First-principles data

Sr$_8$Sb$_4$OF$_2$ (#139); r2SCAN with spin–orbit coupling; ratio of a-axis electrical conductivity to relaxation time at 600 K without doping: 6.9e-05 ×10¹⁸ per Ω m s; ratio of a-axis electrical conductivity to relaxation time at 900 K without doping: 0.0054 ×10¹⁸ per Ω m s; intrinsic c-axis conductivity normalised by the relaxation time τ at 600 K: 3.6e-06 ×10¹⁸ per Ω m s; intrinsic c-axis conductivity normalised by the relaxation time τ at 900 K: 0.00022 ×10¹⁸ per Ω m s
Sc$_4$SeS$_5$ (#12); r2SCAN with spin–orbit coupling (remark: The undoped crystal's own electrons and holes change the coefficient by 10 μV/K or more up to 10¹⁹ per cm³ at 600 K and up to 10²⁰ at 900 K, and the second set's often at heavier doping and lower temperature too. Those values, of which some even have their sign reversed, hang on the gap, and on giving electrons and holes the same relaxation time. r2SCAN usually makes a gap too narrow. HSE06 gives these bands a gap of 0.95 eV); intrinsic σ/τ at 300 K: 0.0011 ×10¹⁸ per Ω m s; intrinsic σ/τ at 600 K: 0.16 ×10¹⁸ per Ω m s; intrinsic σ/τ at 900 K: 1.0 ×10¹⁸ per Ω m s